Simulation summary

Crystal; Space group; System; Functional; Remark; Result
MgBeSi2P4; I-4; -; DFT-r2SCAN; signs depend on the cell's orientation; "ionic contribution to the Pockels coefficient r63 -0.29 pm/V; ionic contribution to the Pockels coefficient r41 -0.40 pm/V; ionic contribution to the Pockels coefficient r13 0.00 pm/V; ionic contribution to the Pockels coefficient r51 0.06 pm/V"
tetragonal TaNiPd2; I4/mmm, No. 139; neutral V_Ni defect, μ_Ni at the Ni-rich limit; DFT-r2SCAN; -; formation energy E_f 1.4 eV
rhombohedral Mg3TaRh4; R-3m, No. 166; -; PET-MAD-S 1.6 (machine-learned potential); -; lowest ω_opt(Γ) (< 0 if imaginary) 116.4 cm^-1
tetragonal La2Rh3IrSi4; P-4m2, No. 115; -; DFT-r2SCAN; -; "iridium 5d occupation number per atom 8.0; EF-referenced center of mass of the occupied Ir 5d partial DOS -3.43 eV; silicon 3p occupation number per atom 2.7; EF-referenced center of mass of the occupied Si 3p partial DOS -3.66 eV"
trigonal SrPt2CuSi2; P-3m1, No. 164; -; DFT-r2SCAN; -; "wavelength of the reflectance dip 420 nm; dip reflectance 33 %"
monoclinic FeVTe3; P21/m, No. 11; -; r2SCAN+rVV10; -; interlayer sliding barrier 4.64 meV Å⁻²
orthorhombic Ca2VO4Cl; Pbcm, No. 57; -; r2SCAN with HSE06 band edges; only lower bounds; "p-type pinning energy E_pin(p) − E_VBM 0.86 eV; n-type doping limit below the CBM -0.36 eV"
monoclinic Hf3O3N2; Cm, No. 8; Ce_Hf defect, site 2a: 0.06 0 0.69; r2SCAN with HSE06 band edges; -; "(4-/3-) CTL above the VBM 4.48 eV; (4-/3-) CTL below the CBM 0.07 eV"